DFT results

Calculations on Rb2Tl2PbCl6 [C2/m] with r²SCAN+rVV10 yield a [101] hole mass of 0.70 m₀, a hole eff. mass (b direction) of 3.7 m₀ and a m_h* at 6° from [10−1] of 16 m₀.
With r²SCAN+U, we obtain for BaUCl6 [R-3, rhombohedral] a hole effective mass in the ab plane of 27 m₀ and a hole eff. mass (c direction) of 38 m₀.
Calculations on C11H11BrO2S [P-1, triclinic] with r²SCAN+rVV10 yield a hole effective mass at 20° from the a axis of 1.9 m₀, a m_h* at 13° from [101] of 3.1 m₀ and a hole mass 12° off the (010) normal of 10 m₀.
With r²SCAN+rVV10, we obtain for Ag2BeSiTe4 [I-4, tetragonal] a hole effective mass in the ab plane of 0.54 m₀ and a hole eff. mass (c direction) of 0.31 m₀.
With r²SCAN+rVV10, we obtain for BaCaMgCl6 [P-31c, trigonal] a hole effective mass in the ab plane of 15 m₀ and a hole eff. mass (c direction) of 2.6 m₀.
With r²SCAN+rVV10, we obtain for AuAsSe [Pca21] an a-axis hole effective mass of 0.34 m₀, a hole eff. mass (c direction) of 0.53 m₀ and a hole eff. mass (b direction) of 0.70 m₀.
Calculations on Na3GaF6 [P21/c] with r2SCAN meta-GGA yield a hole eff. mass (5° from ab-plane normal) of 16 m₀.
Calculations on C9H9FN2O [P-1, triclinic] with r²SCAN+rVV10 yield an effective hole mass along a direction 5 degrees from the crystallographic b axis of 2.8 m₀, a hole eff. mass (9° from ab-plane normal) of 37 m₀ and a hole effective mass m_h* at 5° from the (100) normal of 47 m₀.
Calculations on Tl2BaTiF8 [P2/m] with r2SCAN meta-GGA yield a hole eff. mass (b direction) of 1.2 m₀, a m_h* at 5° from [101] of 2.9 m₀ and a m_h* at 13° from [10−1] of 13 m₀.
Calculations on ordered Sr0.5Ca1.5UN3 [C2/m, monoclinic] with r2SCAN meta-GGA yield a hole eff. mass (b direction) of 28 m₀.
Calculations on CsRbZnBr4 [P2_1/m, monoclinic] with r²SCAN+rVV10 yield a hole eff. mass (b direction) of 0.42 m₀, a hole effective mass at 10° from the a axis of 6.6 m₀ and a hole eff. mass (10° from ab-plane normal) of 11 m₀.
With r2SCAN meta-GGA, we obtain for β-Li3PO4 [Pmn2_1, orthorhombic] an a-axis hole effective mass of 3.6 m₀, a hole eff. mass (c direction) of 5.6 m₀ and a hole eff. mass (b direction) of 5.8 m₀.
Calculations on La2PtO4 [Cmce, orthorhombic] with r2SCAN meta-GGA yield a hole eff. mass (c direction) of 1.1 m₀, a hole eff. mass (b direction) of 1.1 m₀ and an a-axis hole effective mass of 48 m₀.
With r²SCAN+U, we obtain for CsBa2Co2F11 [I-4m2, tetragonal] a hole effective mass in the ab plane of 13 m₀.
With r²SCAN+rVV10, we obtain for Bi2SbS4Cl [C2/m, monoclinic] a m* of holes at 14° from the c-axis of 0.23 m₀, a hole eff. mass (b direction) of 0.28 m₀ and a hole effective mass m_h* at 14° from the (100) normal of 0.39 m₀.
Calculations on Ba2Ni3F10 [C2/m, monoclinic] with r²SCAN+U yield a hole eff. mass (b direction) of 2.4 m₀.